1. ilmenite-type VCuO₃ (R-3, No. 148), gap: HSE06, wavelength: 240, period: 100, width: 30, height: 150: r²SCAN+U with the gap of HSE06, with independent particles real part of the film's complex refractive index at 240 nm 2.46, Im(ñ) of the film at 240 nm 1.58